DFT results

At the PET-OMat-S (machine-learned potential) level, orthorhombic Pt5PdCo6 (space group Immm) ((001)-plane biaxial strain: +2.4%) shows a mean in-plane stress, positive in tension of 5.039 GPa.
According to HSE12, trigonal Mg3Pd4Ga2 (space group P-3m1) (+2.4% biaxial strain in (0001), no Poisson relaxation) has a mean in-plane stress, positive in tension of 5.614 GPa.